crystal  symmetry  experimental value  functional  result
ordered In0.5Al0.5S  C2/m, no. 12  -  r²SCAN+rVV10  energy above hull (E_hull) 78 meV per atom; cohesive energy (E_coh) 4.07 eV/atom; crystal density 3.53 g/cm^3
CuInZrSe3  P21/m, no. 11  -  r2SCAN meta-GGA  energy above hull (E_hull) 66 meV per atom; cohesive energy (E_coh) 4.21 eV/atom; crystal density 5.72 g/cm^3
TiO2(B)  C2/m, no. 12  density 3.73 g/cm³ (TiO2(B), monoclinic); TiO2 (phase not stated): cohesive energy 6.47 eV per atom  r2SCAN meta-GGA  energy above hull (E_hull) 0.0 meV per atom; cohesive energy (E_coh) 6.78 eV/atom; crystal density 3.72 g/cm^3
Cd2GeTe4  I-4, no. 82  -  r²SCAN+rVV10  energy above hull (E_hull) 5 meV per atom; cohesive energy (E_coh) 2.70 eV/atom; crystal density 5.84 g/cm^3; formation enthalpy with spin-orbit coupling -0.304 eV/atom
Ba2CaS3  Immm, no. 71  -  r²SCAN+rVV10  energy above hull (E_hull) 62 meV per atom; cohesive energy (E_coh) 5.05 eV/atom; crystal density 3.87 g/cm^3
K2LiAgTe2  Ibam, no. 72  -  r²SCAN+rVV10  energy above hull (E_hull) 6 meV per atom; cohesive energy (E_coh) 2.94 eV/atom; crystal density 4.20 g/cm^3; formation enthalpy with spin-orbit coupling -0.989 eV/atom
KH2ICl8  P-1, no. 2  -  r²SCAN+rVV10  energy above hull (E_hull) 26 meV per atom; cohesive energy (E_coh) 2.21 eV/atom; crystal density 2.40 g/cm^3; formation enthalpy with spin-orbit coupling -0.742 eV/atom
Rb2TaBr4Cl2  C2/m, no. 12  -  r²SCAN+rVV10  energy above hull (E_hull) 11 meV per atom; cohesive energy (E_coh) 3.72 eV/atom; crystal density 4.51 g/cm^3; formation enthalpy with spin-orbit coupling -1.658 eV/atom
YCuS2  Pnma, no. 62  -  r2SCAN meta-GGA  energy above hull (E_hull) 0.0 meV per atom; cohesive energy (E_coh) 5.08 eV/atom; crystal density 4.34 g/cm^3
AgSbS2  Pnma, no. 62  AgSbS2 (phase not stated): density 5.2 g/cm³, formation enthalpy -103 kJ/mol (298 K, EMF)  r2SCAN meta-GGA  energy above hull (E_hull) 16 meV per atom; cohesive energy (E_coh) 3.08 eV/atom; crystal density 5.10 g/cm^3; formation enthalpy with spin-orbit coupling -0.240 eV/atom
CsTiS2  Ama2, no. 40  -  r²SCAN+rVV10  energy above hull (E_hull) 87 meV per atom; cohesive energy (E_coh) 4.54 eV/atom; crystal density 2.93 g/cm^3
RaFeO2Br  Cmcm, no. 63  -  r²SCAN+U  energy above hull (E_hull) 198 meV per atom; crystal density 5.57 g/cm^3; formation enthalpy with spin-orbit coupling -2.039 eV/atom
CuMnWO6  P42nm, no. 102  -  r²SCAN+U  energy above hull (E_hull) 62 meV per atom; crystal density 7.12 g/cm^3
TlCdVF6  Imma, no. 74  -  r²SCAN+U  energy above hull (E_hull) 32 meV per atom; crystal density 5.76 g/cm^3; formation enthalpy with spin-orbit coupling -2.666 eV/atom
KLi3GeO4  P-1, no. 2  -  r2SCAN meta-GGA  energy above hull (E_hull) 0.0 meV per atom; cohesive energy (E_coh) 4.41 eV/atom; crystal density 3.19 g/cm^3
Ca2La2CuTi3O12  P4/mmm, no. 123  -  r²SCAN+U  energy above hull (E_hull) 62 meV per atom; crystal density 5.08 g/cm^3